Na4LiAgAl2F12 in R3 by a learned potential, harmonic, at constant volume, without any electrons' part, on a structure that the potential relaxed and DFT didn't => constant-volume heat capacity CV at 298 K (MLIP, harmonic approximation) 414 J/(mol K)
Mg3Pd4Zn in I4/mmm, tetragonal by r2SCAN => hull distance 7 meV atom⁻¹, E_coh 3.56 eV/atom, electronic DOS g(EF) 0.31 per eV per atom, Sommerfeld parameter γ from the bare DOS at EF 5.76 mJ/(mol K²), ρ_calc 7.72 g/cm3
FeIr6Zn in P4/mmm by r2SCAN => hull distance 99 meV atom⁻¹, E_coh 6.14 eV/atom, electronic DOS g(EF) 0.81 per eV per atom, Sommerfeld parameter γ from the bare DOS at EF 15.36 mJ/(mol K²), ρ_calc 18.99 g/cm3, ΔEf with SOC -0.034 eV/atom
Ag3SnCl2F6 in C2/m by r2SCAN => hull distance 0.0 meV atom⁻¹, E_coh 3.33 eV/atom, electronic DOS g(EF) 0.31 per eV per atom, Sommerfeld parameter γ from the bare DOS at EF 8.6 mJ/(mol K²), ρ_calc 5.09 g/cm3, ΔEf with SOC -1.687 eV/atom
V2PdAuS4 in P-31m, trigonal by PBEsol+DMFT => coefficient of the T-linear term in the electronic heat capacity 15.400 mJ/(mol K²)
Ti3VAl2N2 in P-3m1, trigonal, P-3m1 order with 0% unlike pairs by PBEsol+DMFT => coefficient of the T-linear term in the electronic heat capacity 11.392 mJ/(mol K²)
Ce3YS4 in Pm-3m by r2SCAN => hull distance 22 meV atom⁻¹, E_coh 5.79 eV/atom, electronic DOS g(EF) 0.83 per eV per atom, Sommerfeld parameter γ from the bare DOS at EF 15.76 mJ/(mol K²), ρ_calc 5.61 g/cm3
TiIr2Cu in P4/mmm, tetragonal by r2SCAN => hull distance 76 meV atom⁻¹, E_coh 6.27 eV/atom, electronic DOS g(EF) 0.76 per eV per atom, Sommerfeld parameter γ from the bare DOS at EF 7.20 mJ/(mol K²), ρ_calc 15.03 g/cm3, ΔEf with SOC -0.562 eV/atom
La8Ag in I4/mmm, tetragonal by r2SCAN => hull distance 76 meV atom⁻¹, E_coh 3.80 eV/atom, electronic DOS g(EF) 1.37 per eV per atom, Sommerfeld parameter γ from the bare DOS at EF 28.98 mJ/(mol K²), ρ_calc 6.62 g/cm3
CuZnW2O8 in P1, triclinic by harmonic phonons (r2SCAN+U, with PBEsol+U's Born charges) => vibrational contribution to the entropy at T = 298 K from r2SCAN with a Hubbard U correction 232 J/(mol K), vibrational heat capacity Cv at 298 K from r2SCAN+U harmonic phonons 222 J/(mol K), wavenumber of the softest cell-doubling mode from r²SCAN+U (negative when imaginary) 50 1/cm, r2SCAN+U top-to-bottom frequency ratio of the first phonon gap (1 if gapless) 1, highest zone-centre mode frequency from r²SCAN+U, neglecting LO–TO splitting 902 1/cm, lowest phonon frequency ω_min in r2SCAN+U (negative if imaginary, otherwise set to 0) 0 1/cm
Y8SiTe3Se3 in R-3m, rhombohedral by r2SCAN+rVV10 => hull distance 63 meV atom⁻¹, E_coh 5.25 eV/atom, electronic DOS g(EF) 0.46 per eV per atom, Sommerfeld parameter γ from the bare DOS at EF 16.2 mJ/(mol K²), ρ_calc 5.46 g/cm3, ΔEf with SOC -1.572 eV/atom
Ti4GeC2As in P-6m2, hexagonal by r2SCAN => hull distance 32 meV atom⁻¹, E_coh 6.04 eV/atom, electronic DOS g(EF) 0.35 per eV per atom, Sommerfeld parameter γ from the bare DOS at EF 6.48 mJ/(mol K²), ρ_calc 5.66 g/cm3
TlBiTe2 in R-3m, rhombohedral by r2SCAN+rVV10 => vibrational entropy S_vib at T = 50 K 55.6 J/(mol K), vibrational entropy S_vib at T = 100 K 112.4 J/(mol K), vibrational entropy S_vib at T = 200 K 178.4 J/(mol K), vibrational entropy S_vib at T = 298 K 217.6 J/(mol K), vibrational entropy S_vib at T = 600 K 286.8 J/(mol K), vibrational entropy S_vib at T = 1000 K 337.6 J/(mol K)
BaPdAg2Ga4 in R-3m, rhombohedral by PBEsol+DMFT => coefficient of the T-linear term in the electronic heat capacity 8.888 mJ/(mol K²)
La2ScMg in Imm2, orthorhombic by r2SCAN => hull distance 65 meV atom⁻¹, E_coh 3.40 eV/atom, electronic DOS g(EF) 1.13 per eV per atom, Sommerfeld parameter γ from the bare DOS at EF 10.60 mJ/(mol K²), ρ_calc 4.67 g/cm3
Sc3PdAl2 in P4/mmm, tetragonal by r2SCAN => hull distance 22 meV atom⁻¹, E_coh 4.52 eV/atom, electronic DOS g(EF) 0.41 per eV per atom, Sommerfeld parameter γ from the bare DOS at EF 5.76 mJ/(mol K²), ρ_calc 4.35 g/cm3
CaSc2Pd4Ga in R-3m, rhombohedral by r2SCAN => hull distance 99 meV atom⁻¹, E_coh 4.45 eV/atom, electronic DOS g(EF) 0.60 per eV per atom, Sommerfeld parameter γ from the bare DOS at EF 11.36 mJ/(mol K²), ρ_calc 7.20 g/cm3
SrIr4B4 in P42/n, tetragonal by r2SCAN => hull distance 0.0 meV atom⁻¹, E_coh 6.65 eV/atom, electronic DOS g(EF) 0.51 per eV per atom, Sommerfeld parameter γ from the bare DOS at EF 10.89 mJ/(mol K²), ρ_calc 12.75 g/cm3, ΔEf with SOC -0.513 eV/atom
Ni2RhCu in I4/mmm, tetragonal by r2SCAN => hull distance 39 meV atom⁻¹, E_coh 4.62 eV/atom, electronic DOS g(EF) 0.96 per eV per atom, Sommerfeld parameter γ from the bare DOS at EF 9.08 mJ/(mol K²), ρ_calc 10.08 g/cm3
Sr3MnN3 in P63/m, (0001) surface, 5.2 Å film by PBEsol+DMFT => coefficient of the T-linear term in the electronic heat capacity 42.903 mJ/(mol K²)
BiZrS2 in R-3m by r2SCAN => hull distance 122 meV atom⁻¹, E_coh 4.69 eV/atom, electronic DOS g(EF) 0.48 per eV per atom, Sommerfeld parameter γ from the bare DOS at EF 4.52 mJ/(mol K²), ρ_calc 6.18 g/cm3, ΔEf with SOC -1.238 eV/atom
TaNb6Ga in Pm-3, cubic by r2SCAN => hull distance 0.0 meV atom⁻¹, E_coh 6.32 eV/atom, electronic DOS g(EF) 0.74 per eV per atom, Sommerfeld parameter γ from the bare DOS at EF 14.00 mJ/(mol K²), ρ_calc 9.43 g/cm3, ΔEf with SOC -0.149 eV/atom
Ti2AlN MAX phase by r2SCAN => isobaric heat capacity at 300 K 80.8 J/(mol K), specific heat (300 K) 0.592 J g⁻¹ K⁻¹, Cel 1.2 J/(mol K)
Zn2ZrO4 in Pc, monoclinic by PET-MAD, harmonic, on a structure that the potential relaxed and DFT didn't => MLIP ratio of the top to the bottom of the first phonon gap (1 if gapless) 1, zero-point vibrational energy (ZPVE) from a machine-learning interatomic potential 63.7 meV atom⁻¹, harmonic lattice entropy at 298 K from ML force field phonons 139.3 J/(mol K)